Q: What does r²SCAN+U give for orthorhombic lanthanum nickel oxide La9Ni5O19 in Fmm2, orthorhombic?
A: The unit cell volume (Z = 4) is 1885 Å³.

Task: estimate the r²SCAN result for trigonal ruthenium nickel silicide RuNi2Si6 in P-3m1, trigonal.
Answer: unit cell volume (Z = 1) 122.1 Å³

Q: What does PBE give for orthorhombic manganese rhodium carbide Mn2RhC2 in Cmcm, orthorhombic?
A: The unit-cell volume (40 atoms) is 395.6 Å³.

Task: estimate the PET-OMat-S (machine-learned potential) result for orthorhombic Pt-Ti-Cu-Al compound Pt3Ti2CuAl6 in Cmmm, orthorhombic.
Answer: volume of the conventional unit cell (Z = 2) 357.9 Å³